r2SCAN predicts that ScSbSe₃ [No. 11] has a polycrystalline transverse sound velocity of 1.737 km s⁻¹ and an elastic Debye temperature θ_D of 188.2 K.
r2SCAN gives Mg₂FeIr₅Si₂ [No. 127] a zz component of the Si electric-field-gradient tensor in its principal axis system of -1.88 ×10²¹ V/m².
r2SCAN+rVV10 gives C₂₂H₁₈CoN₂O₁₀ [No. 2] an energy above hull (E_hull) of 185 meV atom⁻¹, a cohesive energy E_c of 5.23 eV atom⁻¹ and a crystal density of 1.86 g/cm3.
r2SCAN+rVV10 gives non-crystalline 40.8HfO₂–19.7Al₂O₃–27.6SiO₂–11.8Y₂O₃ (mol%) (remark: a learned potential made the glass; this method failed its lab check; its conductivities tend to be low) a κ_AF at room temperature of 0.792 W/mK and an α(300 K) of 0.344 mm²/s.
r2SCAN gives Nb₃CrC₂N₂ [No. 156] (antiferromagnetic order between adjacent (0001) planes) a magnetization M of 0.00 μB per atom.
r2SCAN gives ZrFe₂Si₂ [No. 139] a crystal density of 6.03 g/cm3, an energy above the convex hull of competing phases of -15 meV atom⁻¹, a cohesive energy E_c of 5.43 eV atom⁻¹ and a density of states at the Fermi energy of 0.26 per eV per atom.
HSE06 with r2SCAN's spin-orbit shift predicts that ZrSSe on PtSeS has a calculated E_g(bottom layer) of 2.111 eV and a calculated E_g(top layer) of 1.376 eV.
r2SCAN predicts that the (101) surface of Mn5B6 [Cmmm] has a vacuum work function of 4.81 eV.
PBEsol predicts that SnGe3Se2Te2 [Cm] has an a of 13.88 Å, a unit cell dimension b of 4.119 Å, a lattice parameter c of 7.150 Å, a crystal density of 6.181 g/cm3, a mean nearest-neighbour (NN) spacing of 2.761 Å and a cell angle beta (conventional cell) of 99.66 deg.
AM05 gives cubic perovskite KMgF₃ (remark: the highest polar mode's) a TO phonon frequency at Γ of 437 cm^-1.
r2SCAN+U predicts that KCuFe(PO₄)₂ [No. 14] has an effective mass of holes in the c direction of 11 m0 and a hole effective mass along b of 13 m0.
r2SCAN+rVV10 predicts that non-crystalline Si₄₆C₂₅N₁₉H₁₀ (2.580 g/cc) (remark: a learned potential made the glass) has a pressure of -7.7 GPa.
r2SCAN+rVV10 predicts that C₁₄H₁₀O₁₀ [No. 2] has a density-of-states mass of conduction electrons of 3.0 m0, an effective density of states for electrons at room temperature of 1.3e+20 cm^-3, an energy distance from the lowest conduction band to the next of 0.86 eV, a hole eff. mass of 4.4 m0, a hole density-of-states effective mass of 6.9 m0 and a valence band effective density of states N_v at room temperature of 4.5e+20 cm^-3.
PBEsol predicts that BaCa4Te3Se2 [Cm] (+2.4% biaxial strain in the (010) plane) has a V/N of 31.7 Å^3/atom.
r2SCAN gives Cu3AsS4 [P-43m] a bulk-to-shear modulus ratio of 2.58, a longitudinal elastic wave velocity (v_l) of 5.21 km s⁻¹, a transverse sound velocity of 2.63 km s⁻¹, an average elastic wave velocity v_m of 2.95 km s⁻¹, a T_D of 334 K and a glass limit of κ_lat of 0.84 W/mK. In the lab, Cu3AsS4 (phase not stated) shows a longitudinal speed of sound of 5.5 km/s (298 K, ultrasound) and a transverse speed of sound of 3.3 km/s (298 K, ultrasound).
r2SCAN predicts that VNi₁₄Sn [No. 123] has a modulus of the V atomic spin moment with SO coupling of 0.90 μ_B and a spin contribution to the total magnetic moment with SOC of 6.03 μB per formula unit.
r2SCAN + spin-orbit coupling predicts that p-type carriers in HgGa₄As₄S [No. 160] (remark: The undoped crystal's own electrons and holes change the coefficient by 10 μV/K or more up to 10¹⁸ per cm³ at 900 K, and the second set's often at heavier doping and lower temperature too. Those values hang on the gap, and on giving electrons and holes the same relaxation time. r2SCAN usually makes a gap too narrow. HSE06 gives these bands a gap of 1.01 eV) has a (S²σ/τ)_max at room temperature subject to abs(S) ≥ 100 μV/K of 3.5 ×10¹⁰ W/(m K² s).
r2SCAN+U gives MgCoF6 [P-31c] a bulk-to-shear modulus ratio of 1.30, a longitudinal elastic wave velocity (v_l) of 5.23 km s⁻¹, a transverse sound velocity of 3.22 km s⁻¹, an average elastic wave velocity v_m of 3.56 km s⁻¹, a T_D of 477 K and a glass limit of κ_lat of 1.3 W/mK.
r2SCAN+rVV10 predicts that non-crystalline 64ZnO–16.3Ga₂O₃–19.8ZrO₂ (mol%) (remark: a learned potential made the glass) has a 300 K min. thermal conductivity (Cahill-Pohl) of 0.96 W/mK, a κ_min (Cahill-Pohl, high-T limit) of 1.1 W/mK, a P-wave velocity V_P of 5.08 km s⁻¹ and a transverse sound speed c_T of 2.61 km s⁻¹.
r2SCAN predicts that BiScIn₂O₆ [No. 146] has a Bi RMS displacement per axis at 0 K of 0.031 Å, a Sc RMS displacement per axis at 0 K of 0.041 Å, an In RMS displacement per axis at 0 K of 0.033 Å and an O RMS displacement per axis at 0 K of 0.057 Å.
r2SCAN+rVV10 gives Sr₂CaAsN [No. 123] a C11 of 133 GPa, a C12 of 14.9 GPa, a C13 of 22.4 GPa, a C33 of 137 GPa, a C44 of 45.7 GPa and a C66 of 35.5 GPa.
r2SCAN gives Hf₂Pt₉Cu [No. 123] a Hf 5d PDOS per atom integrated over occupied states of 2.9, a DOS-weighted average of E − E_F over occupied Hf 5d states of -3.88 eV, a Pt 5d PDOS per atom integrated over occupied states of 8.9, a DOS-weighted average of E − E_F over occupied Pt 5d states of -3.55 eV, a Cu 3d PDOS per atom integrated over occupied states of 9.8 and a DOS-weighted average of E − E_F over occupied Cu 3d states of -1.98 eV.
HSE06 gives SrMgAg₂Zn₂ [No. 164] a calculated band-gap energy of 0.00 eV.
r2SCAN+rVV10 predicts that PbEuBr₄ [No. 166] has a calculated band gap including spin-orbit coupling of 0.00 eV.